{"compound": "Bi7Ta3O18", "space_group": "P1", "method": "r2SCAN", "energy-harvesting figure of merit FOM_max [GPa]": 2.8}